PbZrN2 in No. 129 | DFT (PBEsol) | unit cell volume: 128.6 Å³ | number of formula units Z: 2
Bi2InTeSe3Cl in No. 8 | DFT (PBEsol) | unit-cell volume (Z = 2): 439.2 Å³ | volume per atom: 27.45 Å³
TiMo3 in No. 11 | DFT (PBEsol) | volume of the unit cell (8 atoms): 122.1 Å³
SrWBS5 in No. 14 | DFT (r2SCAN) | volume of the conventional unit cell: 1564 Å³ | number of formula units Z: 8